Mo2IrO6 (P-3m1, No. 164) was studied in r2SCAN (remark: not the ground state), where its cell volume (Z = 1) equals 89.40 Å³ and its volume per atom equals 9.933 Å³.